| formula | space group | method | result |
|---|---|---|---|
| B2 iron monoaluminide | - | MACE-MPA-0 (machine-learned potential) | volume of the conventional unit cell (Z = 1) 23.33 Å³; volume per atom 11.67 Å³ |
| PbTaS3 | Pma2 | r2SCAN+rVV10 | volume of the conventional unit cell (Z = 4) 451.4 Å³ |
| CuZr | Cmcm | PBE | volume of the conventional unit cell (Z = 4) 141.3 Å³; volume per atom 17.66 Å³ |
| IrSbTe4 | P2_1/m | r2SCAN+rVV10 | volume of the conventional unit cell (Z = 2) 374.8 Å³ |